First-principles data

compound; space group; case; method; photon energy at which the absorption coefficient reaches 10 μm⁻¹ [eV]; reflectance at 589 nm [%]; real part of the complex refractive index at 589 nm; extinction coefficient k at 589 nm; real part of the complex refractive index at 193 nm; extinction coefficient k at 193 nm
As4GeS8; F-43m, #216; at 4.5 GPa; PBE0; 2.972; 30.92; 3.505; 0.000; 1.894; 2.451